compound	space group	system	theory	remark	energy of defect formation with the Fermi level at the gap centre [eV]
calcium indium sulfide	Cccm, no. 66	substitutional Mg on the In site (MgIn), Δμ at the growth limit of lowest defect ΔH_f	r2SCAN with HSE06 band edges	further charges may be stable	0.58